amorphous Si0.69Sr0.31O1.69 by r2SCAN with HSE06's shift (remark: a learned potential made the glass) => calculated optical band gap (Tauc) 6.153 eV, n at 633 nm 1.575
amorphous Ta0.57Ge0.43O2.29 by r2SCAN with HSE06's shift (remark: a learned potential made the glass) => calculated optical band gap (Tauc) 5.002 eV, n at 633 nm 1.913
amorphous Si–Te (30 at.% Si and 70 at.% Te) by r2SCAN with HSE06's shift (remark: a learned potential made the glass; this method failed a lab check: Tauc gap, between like materials) => calculated optical band gap (Tauc) 1.255 eV
amorphous Sn0.6In0.4Ox by r2SCAN with HSE06's shift (remark: a learned potential made the glass) => calculated optical band gap (Tauc) 2.112 eV, n at 633 nm 2.098
amorphous Si0.79Al0.11Mg0.1O1.84 by r2SCAN with HSE06's shift (remark: a learned potential made the glass) => calculated optical band gap (Tauc) 6.949 eV, n at 633 nm 1.502
amorphous Si0.58Zn0.33Sr0.09O1.58 by r2SCAN with HSE06's shift (remark: a learned potential made the glass) => calculated optical band gap (Tauc) 4.89 eV, n at 633 nm 1.619
amorphous silicon magnesium oxynitride (Mg/(Si+Mg) = 0.15, N/(N+O) = 0.79) by r2SCAN with HSE06's shift (remark: a learned potential made the glass) => calculated optical band gap (Tauc) 4.964 eV, n at 633 nm 1.928
amorphous Ta0.54Al0.32Si0.09Hf0.05O2.11 by r2SCAN with HSE06's shift (remark: a learned potential made the glass) => calculated optical band gap (Tauc) 4.91 eV, n at 633 nm 1.921
amorphous Sn0.55Ga0.25Si0.2O1.88 by r2SCAN with HSE06's shift (remark: a learned potential made the glass) => calculated optical band gap (Tauc) 2.867 eV, n at 633 nm 1.919
amorphous Zr0.69Nb0.19La0.12O2.03 by r2SCAN with HSE06's shift (remark: a learned potential made the glass) => calculated optical band gap (Tauc) 4.625 eV, n at 633 nm 2.184
amorphous Hf89Mg11 oxide by r2SCAN with HSE06's shift (remark: a learned potential made the glass) => calculated optical band gap (Tauc) 5.430 eV, n at 633 nm 2.080
amorphous Al0.52Ti0.4Sc0.08O1.7 by r2SCAN with HSE06's shift (remark: a learned potential made the glass) => calculated optical band gap (Tauc) 4.218 eV, n at 633 nm 2.033